Computed values

When a N vacancy in Al2BeSiN4 in I-42m is calculated with r2SCAN with HSE06 band edges, the no-phonon line energy for electron trapping by the defect in charge state +2 is 3.62 eV, the Franck–Condon relaxation energy on electron trapping by the +2 charge state is 1.17 eV, the mean phonon energy Eph for capture of an electron by the +2 charge state is 67 meV, the lower-bound Huang-Rhys factor for capture of an electron by the defect with charge +2 is 17.6, the classical nonradiative multiphonon (NMP) barrier for electron capture in charge state +2 is 1.28 eV and the emission maximum assuming radiative electron capture by a center of charge +2 is 2.45 eV.

We ran r2SCAN with HSE06 band edges on a Ti vacancy in Sn7TiO16 in Immm and found that its zero-phonon line (ZPL) for hole capture at q = -1 is 1.90 eV and its structural relaxation energy after a defect of charge -1 captures a hole is 1.41 eV.